DFT results

We ran r²SCAN+rVV10 on SrAgSn [P6₃/mmc] and found that its magnetic moment per formula unit is 0.46 μB.
When Hg₃Tl [Pm3̄m] is calculated with PBEsol, the net moment per formula unit is 0.00 μB.
We ran r2SCAN on ScGa₅As [P2/m] and found that its total spin moment is 0.00 μB per formula unit.
When IrCo [Pm3̄m] is calculated with LDA (remark: not the ground state), the magnetic moment is 1.27 μB per formula unit.
When ZnVBrCl3 [Pmc21] is calculated with r²SCAN+U, the net magnetic moment is 0.00 μB per formula unit.
We ran r2SCAN on NbVIrPt [Pmmm] and found that its net moment per formula unit is 0.00 μB.
We ran r2SCAN on Ba₂Si₅N₈ [Pmn2₁] and found that its total magnetic moment is 0.00 μB/formula unit.
We ran r2SCAN on Ti9O2N8 [P-1] and found that its magnetic moment is 0.00 μB per formula unit.
When YThN₂ [P4/mmm] is calculated with r2SCAN, the total magnetic moment is 0.00 μB per formula unit.
We ran TM on LuScV₃O₈ [Cm] (remark: another spin order may be lower) and found that its total spin moment is 5.00 μB/formula unit.
We ran r²SCAN+rVV10 on RbLiPu₂Br₈ [P2/m] and found that its net magnetic moment is 10.00 μB per formula unit.
We ran r2SCAN on CuAuI₂ [Cmme] and found that its net magnetic moment is 0.00 μB/formula unit.